First-principles data

formula & symmetry & theory & result \\
\hline
La$_3$YSe$_6$ & #148 & r²SCAN+rVV10 & cell volume (hexagonal axes, Z = 6) 1942 Å³ \\
Ti$_2$TaSb & #123 & optB88-vdW & volume of the conventional unit cell (4 atoms) 73.51 Å³; volume per atom 18.38 Å³ \\
MgV3O7 & Pnma & r²SCAN+U & unit-cell volume (44 atoms) 526.7 Å³; volume per atom 11.97 Å³ \\
InAlTe$_3$ & #9 & PET-MAD-S 1.6 (machine-learned potential) & cell volume V (20 atoms) 695.7 Å³ \\